Ir$_2$FeCd (space group Fm$\bar{3}$m) by HSE06 (remark: another spin order may be lower) -> total magnetic moment per formula unit 4.42 μB
BiTh2N2 (space group I4/mmm) by r2SCAN -> total magnetic moment per formula unit 0.00 μB
HfOsAl2 (space group Fm-3m) by r2SCAN -> total magnetic moment per formula unit 0.00 μB
FeOF (space group Cmmm) by r²SCAN+U -> total magnetic moment per formula unit 0.00 μB
CsAlS2 (space group I-42d) by r²SCAN+rVV10 -> total magnetic moment per formula unit 0.00 μB
ZnAg$_4$S$_3$ (space group R$\bar{3}$m) by r²SCAN+rVV10 -> total magnetic moment per formula unit 0.00 μB
AuBaGe (space group P2$_1$3) by r2SCAN -> total magnetic moment per formula unit 0.00 μB
Nb$_2$HfO$_7$ (space group P2$_1$/c) by r²SCAN+rVV10 -> total magnetic moment per formula unit 0.00 μB
Bi$_2$Ba$_2$KO$_7$ (space group I4mm) by r2SCAN -> total magnetic moment per formula unit 0.00 μB
Ir$_2$Ac$_5$O$_{12}$ (space group C2/m) by r2SCAN -> total magnetic moment per formula unit 0.00 μB
α-quartz SiO$_2$ (space group P3$_2$21) by LDA -> total magnetic moment per formula unit 0.00 μB
Co$_5$MnSc$_2$B$_2$ (space group P4/mbm) by r2SCAN (remark: the magnetic order is undecided) -> total magnetic moment per formula unit 0.00 μB
Mn$_2$BaNAs (space group I4mm) by M06-SX (remark: another spin order may be lower) -> total magnetic moment per formula unit 7.76 μB
ZrHf$_2$LiN$_4$ (space group P4/mmm) by r2SCAN -> total magnetic moment per formula unit 0.00 μB
UAl2 (space group Fd-3m) by PBEsol+SOC (remark: other calculations of this phase find no net moment) -> total magnetic moment per formula unit 1.88 μB
ZnW$_7$ (space group C2/m) by r2SCAN -> total magnetic moment per formula unit 0.00 μB
CsLiPt (space group P63/mmc) by r2SCAN -> total magnetic moment per formula unit 0.00 μB
IrAgO$_4$ (space group P$\bar{1}$) by r2SCAN -> total magnetic moment per formula unit 0.00 μB
AlAuMg (space group F$\bar{4}$3m) by r2SCAN -> total magnetic moment per formula unit 0.00 μB
Al$_4$Ir$_2$Fe (space group R$\bar{3}$m) by r2SCAN -> total magnetic moment per formula unit 2.36 μB
HfCu$_2$O$_3$ (space group P4/nmm) by r2SCAN -> total magnetic moment per formula unit 0.00 μB
CrMoP$_2$ (space group Imm2) by r2SCAN -> total magnetic moment per formula unit 0.00 μB
Ca3AlN3 (space group P63/m) by r2SCAN -> total magnetic moment per formula unit 0.00 μB
Sc$_2$CaSe$_4$ (space group Fd$\bar{3}$m) by r²SCAN+rVV10 -> total magnetic moment per formula unit 0.00 μB
hexagonal perovskite NiRbCl$_3$ by LAK (remark: other calculations of this phase find no net moment) -> total magnetic moment per formula unit 2.0 μB
Mn$_2$RbF$_7$ (space group Cmmm) by PBE+U -> total magnetic moment per formula unit 0.00 μB
Co2HfAl (space group Fm-3m) by r2SCAN -> total magnetic moment per formula unit 0.00 μB
Ni$_2$Co$_6$Ti$_3$Sc (space group R3m) by r2SCAN (remark: doubtful; another spin order may be lower) -> total magnetic moment per formula unit 6.12 μB
Cs2Zr27Bi18N18 (space group P-6m2) by r2SCAN -> total magnetic moment per formula unit 0.00 μB
MoAg$_2$O$_5$ (space group P$\bar{1}$) by r²SCAN+U -> total magnetic moment per formula unit 0.00 μB
BaMo6O10 (space group Pnma) by r²SCAN+U -> total magnetic moment per formula unit 2.00 μB
C$_{2}$K$_{2}$O$_{6}$Rb (space group R$\bar{3}$m) by r2SCAN -> total magnetic moment per formula unit 1.00 μB